Calculated properties

Formula  Symmetry  Method  Remark  Result
K2NiO2  I4/mmm  r2SCAN+U  -  total spin moment 0.00 μB/formula unit
Ti3Ga  Pm-3n  PBE  -  net moment 0.00 μB/formula unit
CuHg2AlTe4  Pmn2_1  r2SCAN+rVV10  -  magnetic moment 0.00 μB/formula unit
He2MoS2  P3m1  r2SCAN+rVV10  -  total spin moment 0.00 μB per formula unit
Sc3SiVO9  P6_3  PBE+U  -  total magnetic moment 0.00 μB per formula unit
Sc2Hf8Sn2N9  R-3m  r2SCAN  -  total magnetic moment 0.00 μB/formula unit
MnNbF7  P21/m  PBE+U  another spin order may be lower  net moment 5.00 μB/formula unit
2H-tungsten(IV) sulfide  -  r2SCAN+D4  -  magnetic moment 0.00 μB per formula unit
Rb2HgTe2  Ibam  optB86b-vdW  -  total spin moment per formula unit 0.00 μB
Sr2TiRuO6  I4/m  vdW-DF  -  net moment per formula unit 2.0 μB
CrMn3O6  R3  revPBE  another spin order may be lower  magnetic moment 3.0 μB/formula unit
AlSbSiO6  P3  r2SCAN+rVV10  -  total magnetic moment 0.00 μB/formula unit
Mg2Zr5O12  P1  r2SCAN  -  net magnetic moment 0.00 μB per formula unit
MgCdO2  Pna21  r2SCAN  -  net magnetic moment 0.00 μB/formula unit
Ag2ZnCoS3  P6_3/mmc  r2SCAN+rVV10  -  net moment 0.00 μB/formula unit
thorium diantimonide  P4/nmm  r2SCAN+rVV10  -  net moment per formula unit 0.00 μB
Mg2MnO3  Cmc2_1  r2SCAN+U  -  total magnetization per formula unit 0.00 μB
calcium zirconium trioxide  R-3c  HSE06  -  magnetic moment per formula unit 0.00 μB
LiFe3Ni3P4  P-6m2  r2SCAN  -  magnetic moment 0.00 μB per formula unit
Tl2NbI4Br2  C2/m  r2SCAN+rVV10  -  magnetic moment per formula unit 0.00 μB
V2Pt2S6TeSe  Cm  mTASK  another spin order may be lower  total spin moment per formula unit 2.32 μB
Gd2HfO5  Cmcm  r2SCAN  -  magnetic moment per formula unit 0.00 μB
Y2PdPt5  P4/mmm  PBE  -  total magnetic moment 0.00 μB per formula unit
Cd4BeTe5  I-4  r2SCAN  -  magnetic moment 0.00 μB/formula unit
Cu4NiO5  Imm2  r2SCAN  -  net magnetic moment 0.00 μB per formula unit
chromous bromide  C2/m  PBEsol0  not the ground state  magnetic moment 4.00 μB/formula unit
Cs2MnI2Cl2  C2/m  r2SCAN+U+rVV10  -  magnetic moment per formula unit 0.00 μB
Cs2PuI4Br2  C2/m  r2SCAN+rVV10  -  magnetic moment 0.00 μB per formula unit
Lu4SeS4  I4/m  r2SCAN  -  magnetic moment 0.00 μB per formula unit
spinel mercury thiochromite  -  r2SCAN+D3  D3 may have made this false  total spin moment 6.00 μB per formula unit
lanthanum oxide iodide  P4/nmm  r2SCAN  -  total spin moment per formula unit 0.00 μB
Bi3ScO6  R-3  r2SCAN+rVV10  -  net magnetic moment 0.00 μB/formula unit